DFT results

- LiBaSb (P6₃/mmc), T = 600 K: r2SCAN+rVV10 phonon thermal conductivity in the a direction inside one 100 nm grain 1.4 W m-1 K-1, lattice thermal conductivity along the b axis within a single 100 nm grain 1.4 W m-1 K-1, c-axis lattice thermal conductivity of a single 100 nm grain 1.2 W m-1 K-1
- MgGa₂Te₄ (I4̄), T = 300 K: r2SCAN+rVV10 phonon thermal conductivity in the a direction inside one 100 nm grain 2.1 W m-1 K-1, lattice thermal conductivity along the b axis within a single 100 nm grain 2.1 W m-1 K-1, c-axis lattice thermal conductivity of a single 100 nm grain 2.9 W m-1 K-1
- AgPtTeO6 (C2/c), at 600 K: r²SCAN phonon thermal conductivity in the a direction inside one 100 nm grain 4.6 W m-1 K-1, lattice thermal conductivity along the b axis within a single 100 nm grain 4.2 W m-1 K-1, c-axis lattice thermal conductivity of a single 100 nm grain 1.4 W m-1 K-1
- Ca₃BN₃ (P4/mmm), T = 300 K: r²SCAN phonon thermal conductivity in the a direction inside one 100 nm grain 9.7 W m-1 K-1, lattice thermal conductivity along the b axis within a single 100 nm grain 9.7 W m-1 K-1, c-axis lattice thermal conductivity of a single 100 nm grain 3.9 W m-1 K-1
- CaAu₂O₄ (I4₁/a), T = 600 K: r²SCAN phonon thermal conductivity in the a direction inside one 100 nm grain 3.5 W m-1 K-1, lattice thermal conductivity along the b axis within a single 100 nm grain 3.5 W m-1 K-1, c-axis lattice thermal conductivity of a single 100 nm grain 4.1 W m-1 K-1
- double perovskite Sr₂SmNbO₆, T = 300 K: r²SCAN phonon thermal conductivity in the a direction inside one 100 nm grain 1.9 W m-1 K-1, lattice thermal conductivity along the b axis within a single 100 nm grain 1.9 W m-1 K-1, c-axis lattice thermal conductivity of a single 100 nm grain 1.8 W m-1 K-1
- PtSnSe₄ (P2/m), T = 300 K: r2SCAN+rVV10 phonon thermal conductivity in the a direction inside one 100 nm grain 10 W m-1 K-1, lattice thermal conductivity along the b axis within a single 100 nm grain 12 W m-1 K-1, c-axis lattice thermal conductivity of a single 100 nm grain 0.74 W m-1 K-1
- LiLaS2 (P21/c), at 300 K: r²SCAN phonon thermal conductivity in the a direction inside one 100 nm grain 1.3 W m-1 K-1, lattice thermal conductivity along the b axis within a single 100 nm grain 1.2 W m-1 K-1, c-axis lattice thermal conductivity of a single 100 nm grain 1.2 W m-1 K-1
- LiTl₂CuSe₄ (I4̄), T = 300 K: r2SCAN+rVV10 phonon thermal conductivity in the a direction inside one 100 nm grain 1.5 W m-1 K-1, lattice thermal conductivity along the b axis within a single 100 nm grain 1.5 W m-1 K-1, c-axis lattice thermal conductivity of a single 100 nm grain 1.2 W m-1 K-1
- Ga2SbP (I-42d), at 600 K: r²SCAN phonon thermal conductivity in the a direction inside one 100 nm grain 5.6 W m-1 K-1, lattice thermal conductivity along the b axis within a single 100 nm grain 5.6 W m-1 K-1, c-axis lattice thermal conductivity of a single 100 nm grain 4.7 W m-1 K-1
- triclinic RuP₄, T = 600 K: r²SCAN phonon thermal conductivity in the a direction inside one 100 nm grain 8.2 W m-1 K-1, lattice thermal conductivity along the b axis within a single 100 nm grain 8.0 W m-1 K-1, c-axis lattice thermal conductivity of a single 100 nm grain 7.7 W m-1 K-1
- Rb₃CuO₂ (P2₁/c), T = 300 K: r²SCAN phonon thermal conductivity in the a direction inside one 100 nm grain 0.68 W m-1 K-1, lattice thermal conductivity along the b axis within a single 100 nm grain 0.66 W m-1 K-1, c-axis lattice thermal conductivity of a single 100 nm grain 0.62 W m-1 K-1
- B-type AlP3O9 (P21/c), at 300 K: r²SCAN phonon thermal conductivity in the a direction inside one 100 nm grain 2.6 W m-1 K-1, lattice thermal conductivity along the b axis within a single 100 nm grain 1.9 W m-1 K-1, c-axis lattice thermal conductivity of a single 100 nm grain 2.9 W m-1 K-1
- YAlO₃ (R3̄c), T = 300 K: r²SCAN phonon thermal conductivity in the a direction inside one 100 nm grain 3.5 W m-1 K-1, lattice thermal conductivity along the b axis within a single 100 nm grain 3.5 W m-1 K-1, c-axis lattice thermal conductivity of a single 100 nm grain 4.4 W m-1 K-1
- MgBe₂N₂ (P3̄m1), T = 300 K: r²SCAN phonon thermal conductivity in the a direction inside one 100 nm grain 31 W m-1 K-1, lattice thermal conductivity along the b axis within a single 100 nm grain 31 W m-1 K-1, c-axis lattice thermal conductivity of a single 100 nm grain 17 W m-1 K-1
- Y4TiSi2O9F6 (Cmcm), at 600 K: r²SCAN phonon thermal conductivity in the a direction inside one 100 nm grain 2.2 W m-1 K-1, lattice thermal conductivity along the b axis within a single 100 nm grain 2.0 W m-1 K-1, c-axis lattice thermal conductivity of a single 100 nm grain 2.5 W m-1 K-1
- Mg₆Sn₂Ge (Immm), T = 600 K: r²SCAN phonon thermal conductivity in the a direction inside one 100 nm grain 2.2 W m-1 K-1, lattice thermal conductivity along the b axis within a single 100 nm grain 2.0 W m-1 K-1, c-axis lattice thermal conductivity of a single 100 nm grain 1.9 W m-1 K-1
- HP-KB₃O₅, T = 300 K: r²SCAN phonon thermal conductivity in the a direction inside one 100 nm grain 2.4 W m-1 K-1, lattice thermal conductivity along the b axis within a single 100 nm grain 2.6 W m-1 K-1, c-axis lattice thermal conductivity of a single 100 nm grain 3.3 W m-1 K-1
- Mn₂Al₄Si₅O₁₈ (Cccm), T = 300 K: r2SCAN+U phonon thermal conductivity in the a direction inside one 100 nm grain 3.1 W m-1 K-1, lattice thermal conductivity along the b axis within a single 100 nm grain 2.9 W m-1 K-1, c-axis lattice thermal conductivity of a single 100 nm grain 4.2 W m-1 K-1
- marcasite-type NiSe₂, T = 600 K: r²SCAN phonon thermal conductivity in the a direction inside one 100 nm grain 3.6 W m-1 K-1, lattice thermal conductivity along the b axis within a single 100 nm grain 3.9 W m-1 K-1, c-axis lattice thermal conductivity of a single 100 nm grain 4.6 W m-1 K-1
- CoSn2O5 (Cmcm), at 300 K: r2SCAN+U phonon thermal conductivity in the a direction inside one 100 nm grain 4.5 W m-1 K-1, lattice thermal conductivity along the b axis within a single 100 nm grain 4.2 W m-1 K-1, c-axis lattice thermal conductivity of a single 100 nm grain 4.7 W m-1 K-1
- CaAsP₂ (P1̄), T = 300 K: r²SCAN phonon thermal conductivity in the a direction inside one 100 nm grain 3.4 W m-1 K-1, lattice thermal conductivity along the b axis within a single 100 nm grain 2.0 W m-1 K-1, c-axis lattice thermal conductivity of a single 100 nm grain 3.4 W m-1 K-1
- KAgO (I4/mmm), T = 300 K: r²SCAN phonon thermal conductivity in the a direction inside one 100 nm grain 1.9 W m-1 K-1, lattice thermal conductivity along the b axis within a single 100 nm grain 1.9 W m-1 K-1, c-axis lattice thermal conductivity of a single 100 nm grain 1.7 W m-1 K-1
- Cu3Zn(OH)6Cl2 (R-3m), at 300 K: r²SCAN phonon thermal conductivity in the a direction inside one 100 nm grain 3.5 W m-1 K-1, lattice thermal conductivity along the b axis within a single 100 nm grain 3.5 W m-1 K-1, c-axis lattice thermal conductivity of a single 100 nm grain 4.8 W m-1 K-1
- SrCaLaSbO6 (Pc), at 600 K: r²SCAN phonon thermal conductivity in the a direction inside one 100 nm grain 1.5 W m-1 K-1, lattice thermal conductivity along the b axis within a single 100 nm grain 1.4 W m-1 K-1, c-axis lattice thermal conductivity of a single 100 nm grain 1.6 W m-1 K-1
- K₆Si₂O₇ (P2₁/c), T = 300 K: r²SCAN lattice thermal conductivity along the b axis within a single 100 nm grain 0.90 W m-1 K-1, c-axis lattice thermal conductivity of a single 100 nm grain 0.83 W m-1 K-1
- Ba₂Sn₃S₈ (C2/m), T = 600 K: r2SCAN+rVV10 phonon thermal conductivity in the a direction inside one 100 nm grain 0.88 W m-1 K-1, lattice thermal conductivity along the b axis within a single 100 nm grain 0.90 W m-1 K-1, c-axis lattice thermal conductivity of a single 100 nm grain 1.2 W m-1 K-1
- Ca₃Ta₂O₈ (C2/c), T = 300 K: r²SCAN phonon thermal conductivity in the a direction inside one 100 nm grain 1.9 W m-1 K-1, lattice thermal conductivity along the b axis within a single 100 nm grain 1.5 W m-1 K-1, c-axis lattice thermal conductivity of a single 100 nm grain 1.8 W m-1 K-1
- LaY₂In₃Te₆ (C2/m), T = 300 K: r2SCAN+rVV10 phonon thermal conductivity in the a direction inside one 100 nm grain 0.92 W m-1 K-1, lattice thermal conductivity along the b axis within a single 100 nm grain 0.85 W m-1 K-1, c-axis lattice thermal conductivity of a single 100 nm grain 0.70 W m-1 K-1
- PbFCl-type BaBrF, T = 600 K: r2SCAN+rVV10 phonon thermal conductivity in the a direction inside one 100 nm grain 1.3 W m-1 K-1, lattice thermal conductivity along the b axis within a single 100 nm grain 1.3 W m-1 K-1, c-axis lattice thermal conductivity of a single 100 nm grain 0.98 W m-1 K-1
- TiVO3 (R3c), at 600 K: r2SCAN+U phonon thermal conductivity in the a direction inside one 100 nm grain 5.2 W m-1 K-1, lattice thermal conductivity along the b axis within a single 100 nm grain 5.2 W m-1 K-1, c-axis lattice thermal conductivity of a single 100 nm grain 6.0 W m-1 K-1
- chalcopyrite AgGaSe₂, T = 300 K: r2SCAN+rVV10 phonon thermal conductivity in the a direction inside one 100 nm grain 0.63 W m-1 K-1, lattice thermal conductivity along the b axis within a single 100 nm grain 0.63 W m-1 K-1, c-axis lattice thermal conductivity of a single 100 nm grain 0.59 W m-1 K-1